First-principles data

HfZrSi2O8 (P2) by r2SCAN => unit cell volume (12 atoms) 133.3 Å³
BePb3STe3 (No. 160) by PET-OMat-S (machine-learned potential) => unit cell volume (hexagonal axes) 841.2 Å³, number of formula units Z 3, volume per atom 35.05 Å³
Ba2Fe4Cr2O11 (R32) by r²SCAN+U => unit cell volume (hexagonal axes) 1613 Å³, number of formula units Z 6
SrPdTe (Fdd2) by r2SCAN => unit cell volume (24 atoms) 654.5 Å³
rhombohedral barium titanate by optB86b-vdW+U (remark: doubtful) => unit cell volume (hexagonal axes) 196.5 Å³, number of formula units Z 3, volume per atom 13.10 Å³
CuTi2Sb2P (Cm) by r2SCAN => unit cell volume (Z = 4) 435.6 Å³
calcium orthostannate (No. 55) by vdW-DF3-opt1 => unit cell volume (Z = 2) 181.5 Å³
MgZrCSe (No. 156) by PBEsol => unit cell volume 85.91 Å³, number of atoms in the cell 4, volume per atom 21.48 Å³
Fe6AlB2 (No. 71) by r2SCAN => unit cell volume 371.9 Å³, number of formula units Z 4, volume per atom 10.33 Å³
orthorhombic antimony trioxide (No. 56) by PET-MAD-S 1.6 (machine-learned potential) => unit cell volume (Z = 4) 333.2 Å³
CuAlGe2N4 (No. 7) by r²SCAN+rVV10 => unit cell volume (16 atoms) 173.8 Å³, volume per atom 10.86 Å³
BeZn3Se4 (No. 215) by r2SCAN => unit cell volume 170.1 Å³, number of formula units Z 1